Simulation summary

P3121 GeO2(10-10) on Fd-3m Si(110) was studied in r2SCAN+rVV10, where its shortest distance across equals 1.65 Å. Within GLLB-SC, Cd₃Zn₅S₄Se₄ [P3m1] (at 6 GPa) is found to have a calculated smallest direct gap of 1.878 eV. Within hybrid DFT (HSE06), MgCrF₄ [C2/c] is found to have a sizes of the largest moments within atomic spheres (Cr) of 3.12 μB. Within DFT (r2SCAN), Pb₃Hf₂O₁₀ [Pbcn] is found to have a net moment of 0.00 μB per atom. Y3CuS2 [Immm] was studied in DFT (r2SCAN), where its unscreened plasma energy of free electrons equals 3.05 eV, its least unscreened plasma energy over polarisations equals 2.37 eV, its lowest plasmon equals 12.69 eV, its sunlight absorbed by an opaque piece equals 54 %, its daylight through a 10 nm film equals 43 % and its width of hyperbolic range equals 0.00 eV. CaAu₂Ga₅ [Immm] was studied in DFT (r2SCAN), where its volume equals 19.1 Å³ per atom. Sc₂W₃Si₄ [Pnma] was studied in DFT (r2SCAN), where its bulk modulus equals 193 GPa. ZrCu2Sn [Fm-3m] was studied in PBEsol+SOC, where its elastic constant C44 equals 44.95 GPa, its Poisson's ratio (Hill average) equals 0.388, its longitudinal speed of sound in a polycrystal equals 4.462 km/s, its transverse speed of sound in a polycrystal equals 1.909 km/s and its elastic Debye temperature equals 254.3 K. Within r2SCAN-L, RuPt₂ [Immm] is found to have a volume of 15.0 Å³ per atom. Within hybrid DFT (HSE06), LiY₂MnS₅ [Cmc2₁] is found to have a calculated band gap of 1.21 eV. Within DFT (r2SCAN), FeNi2Cu [Pmmm] is found to have a permittivity at 633 nm (ε1) of -6.2 and a permittivity at 633 nm (ε2) of 23. RbFeF₃ [Cmmm] was studied in r2SCAN+U and HSE06, where its highest polar longitudinal frequency equals 496 cm-1. BiCoPtO₆ [P-31c] was studied in r2SCAN+U, where its electrons per atom (filled shells, Pt 5d) equals 7.4, its band centre from the Fermi level (filled shells, Pt 5d) equals -4.27 eV, its electrons per atom (filled shells, O 2p) equals 4.9 and its band centre from the Fermi level (filled shells, O 2p) equals -3.63 eV. Within DFT (r2SCAN), arsenic dissolved at low concentration in EuZn₂Ge₂ [P4/nmm] (remark: it replaces Ge) is found to have a heat of solution at saturation of 0.46 eV and a change of volume of 2.8 Å³ per solute atom. Ba2MgCd3Ge4 [C222] was studied in DFT (LDA) (remark: doubtful), where its density of states within about 0.2 eV of the Fermi level equals 0.364 states/eV per atom. EuIr₂Ge₂ [I4/mmm] was studied in DFT (r2SCAN), where its wavelength (dip in reflectance) equals 480 nm and its reflectance (dip in reflectance) equals 37 %.